PBEsol run on BeZnTe₂ in P4̄m2 finished: average κ_L at 300 K = 21.78 W/(m·K), κ_L perpendicular to c at 300 K = 23.07 W/(m·K), lattice thermal conductivity κ_L along c at 300 K = 19.20 W/(m·K), average κ_L at 300 K (isotopically pure) = 23.68 W/(m·K)
r²SCAN shifted to the HSE06 gap run on PtU₂S₄ in Fdd2 finished: index of refraction along a at a wavelength of 589 nm = 3.49, refractive index n along [010] at λ = 589 nm = 3.72, refractive index at 589 nm for light polarized along c = 3.17